Computed values

compound & symmetry & system & method & remark & result \\
\hline
Sr2AlSiP & P21/m & - & r²SCAN+rVV10 & - & C44 24.6 GPa; C55 18.0 GPa; C66 25.1 GPa; C15 4.5 GPa; C25 -1.1 GPa; C35 6.6 GPa \\
Sr4FeRuO8 & Cmmm & at 600 K & r²SCAN+U & - & 50% quantile of the κ_L-weighted phonon frequency distribution for a 100 nm grain size 74 cm⁻¹; 90% quantile of the κ_L-weighted phonon frequency distribution for a 100 nm grain size 347 cm⁻¹ \\
CsCd2NpBr8 & P-3 & - & r²SCAN+rVV10 & - & hole eff. mass (c direction) 14 m_e \\
C6H8MnN10O2 & Aea2 & - & r²SCAN+rVV10 & without LO-TO splitting & maximum zone-center phonon frequency (no LO-TO splitting) 3333 cm⁻¹ \\
palladium platinum antimonide (Pd3Pt4Sb) & I4/mmm & - & r2SCAN & - & DOS at the Fermi level 1.07 per eV per atom \\
KRbPdO2 & C2/m & - & r2SCAN & - & volume per atom 17.1 A^3/atom \\
Sc4Cu7Be & P-3m1 & - & r2SCAN & - & modulus of elasticity in shear 51 GPa; modulus of elasticity in tension 132 GPa \\
palladium boride (Pd5B) & P2_1/c & - & PBEsol+DMFT at 600 K with a fixed double counting & - & magnetic-ion character at the poorer band edge in DMFT, set to 0 if gapless or if a wide band determines the gap 0.00 % \\
Na2FeCO7S & P2_1/m & - & r²SCAN+U & - & formation energy from the elements -1.81 eV atom⁻¹ \\
Er2NCl3 & C2/m & - & r²SCAN+rVV10 & 4f levels left out & energy above the convex hull 0.0 meV per atom; crystal density 5.88 g/cm^3 \\
Ba2CaTe3 & P-3m1 & Ba vacancy, in the growth that favours it most & r²SCAN+rVV10 with HSE06 band edges & - & midgap formation energy 1.17 eV \\
Ag2TeI4 & I4/m & -0.8% biaxial strain in the (100) plane & GFN1-xTB (tight binding) & - & lowest Γ-point phonon frequency excluding acoustic modes (imaginary reported as negative) 37.46 cm⁻¹ \\
intermetallic MgSc5Ni4(101) surface & P4/mmm & 12.4 Å thick layer & HSE06 & doubtful: it includes the strain energy of another functional's geometry & specific surface energy 1.66 J/m^2 \\
intermetallic AgAu7In2Bi2 & C2/m & - & r2SCAN & - & zz component of the In electric-field-gradient tensor in its principal axis system -15.5 ×10²¹ V/m²; (V_xx − V_yy)/V_zz at the In site 0.18; magnitude of C_Q(In) 290 MHz; In NQR frequency ν_NQR (highest line) 48.2 MHz; zz component of the Bi electric-field-gradient tensor in its principal axis system -19.9 ×10²¹ V/m²; (V_xx − V_yy)/V_zz at the Bi site 0.36 \\
calcium manganese iridium germanide (Ca2MnIr3Ge4) & P-4m2 & neutral vacant Ge site, 1d site (0, 0, 0.5), under Ge-rich conditions & r2SCAN & - & formation energy 1.54 eV \\
RbNaTiO3 & C2/c & (010) surface, ending in Rb over O, from the bulk band edges & r2SCAN & - & E_vac − E_CBM -0.53 eV \\
Co2NiAl4 & R-3m & - & r2SCAN & - & Co 3d electron count per atom (filled states) 8.2; Co 3d-band center vs. E_F (occupied states) -1.51 eV; Ni 3d electron count per atom (filled states) 8.9; Ni 3d-band center vs. E_F (occupied states) -2.30 eV; Al 3p electron count per atom (filled states) 2.2; Al 3p-band center vs. E_F (occupied states) -3.84 eV \\
scandium oxide (ScO2) & C2/m & (001) in-plane biaxial strain of -2.4% & PBEsol & - & mean biaxial stress (tension positive) -8.269 GPa \\
Ru3Sn7 & Im-3m & - & r2SCAN & metallic, and in good metals electrons carry most of the heat & bulk modulus divided by modulus of rigidity 3.53; longitudinal acoustic velocity 4.27 km/s; transverse speed of sound 1.94 km/s; mean sound velocity v_m 2.18 km/s; Debye temperature θ_D 236 K; amorphous limit of the lattice thermal conductivity 0.60 W/m-K \\
intermetallic Mg2Cu & I4/mcm & - & r2SCAN & - & Cu 3d electron count per atom (filled states) 9.8; Cu 3d-band center vs. E_F (occupied states) -3.33 eV \\
MgPt4ZnGa2 & R-3m & - & r2SCAN & - & energy width ΔE of the hyperbolic window 0.00 eV; average interband ε₂ between 800 and 2500 nm 22 \\
Zn2GeSiN4 & I-4 & Zn vacancy, site 2c at 0 0.5 0.25, in equilibrium with the phases into which the crystal would decompose & r²SCAN with HSE06 band edges & - & midgap formation energy 4.35 eV \\
lanthanum gallium oxide (La4Ga2O) & I4/mmm & - & r2SCAN & - & unscreened plasma frequency 2.30 eV; Fermi velocity v_F (rms) 3.09 ×10⁵ m/s; product of resistivity and mean free path 30.5 ×10⁻¹⁶ Ω m²; minimum plasma energy ħω_p 2.12 eV; ħω_p (max) 2.62 eV; electrical resistivity times electron mean free path (ρ·λ) for transport along the best axis 24.4 ×10⁻¹⁶ Ω m² \\
intermetallic Ca2MgNi2 & Immm & - & WC & - & volume per atom 20.2 A^3/atom \\